Calculated properties

According to r²SCAN with HSE06 band edges, a Si-for-N substitution (Si_N) in Hf2N2S (space group P-3m1, No. 164) (remark: further charges may be stable) has a zero-phonon line for hole capture in charge state -1 of 1.59 eV, a Franck-Condon shift dFC for capture of a hole by a center of charge -1 of 0.46 eV, an avg. phonon energy (h⁺ capture at q = -1) of 45 meV, a lower limit on the Huang–Rhys factor for hole capture by a center of charge -1 of 10.2, a classical NMP hole-capture barrier (initial charge state -1) of 0.71 eV and an emission peak energy for radiative hole capture in charge state -1 of 1.14 eV.
At the r²SCAN+rVV10 with HSE06 band edges level, interstitial W in 3R-WS2 (space group R3m) (remark: further charges may be stable) shows a zero-phonon line for hole capture in charge state 0 of 0.89 eV, a Franck-Condon shift dFC for capture of a hole by a center of charge 0 of 0.14 eV, an avg. phonon energy (h⁺ capture at q = 0) of 28 meV, a lower limit on the Huang–Rhys factor for hole capture by a center of charge 0 of 5.1, a classical NMP hole-capture barrier (initial charge state 0) of 0.97 eV and an emission peak energy for radiative hole capture in charge state 0 of 0.74 eV.
According to r²SCAN with HSE06 band edges, interstitial Fe (Fe_i) in ordered PbZr0.5Ti0.5O3 (space group R3m, No. 160) (remark: further charges may be stable) has a zero-phonon line for hole capture in charge state +2 of 2.05 eV, a Franck-Condon shift dFC for capture of a hole by a center of charge +2 of 0.60 eV, an avg. phonon energy (h⁺ capture at q = +2) of 48 meV, a lower limit on the Huang–Rhys factor for hole capture by a center of charge +2 of 12.5, a classical NMP hole-capture barrier (initial charge state +2) of 0.88 eV and an emission peak energy for radiative hole capture in charge state +2 of 1.45 eV.
At the r²SCAN with HSE06 band edges level, O on F's site in SrZnF4 (space group I41/a) shows a zero-phonon energy for electron capture at a centre of charge 0 of 4.08 eV, a structural relaxation energy after a defect of charge 0 captures an electron of 2.30 eV, an avg. phonon energy (e⁻ capture at q = 0) of 29 meV, a HR factor S, lower limit (e⁻ capture, charge state 0) of 79.7, a classical barrier for nonradiative electron capture in the 0 charge state of 0.35 eV and an emission peak energy for radiative electron capture in charge state 0 of 1.79 eV.